Computed values

compound  space group  method  mean Bader charge (C) [e]  mean Bader charge (H) [e]  mean Bader charge (O) [e]  mean Bader charge (N) [e]  mean Bader charge (S) [e]
C6H18N4O7S2  P-1  r2SCAN+rVV10  0.21  0.11  -1.03  -0.74  3.50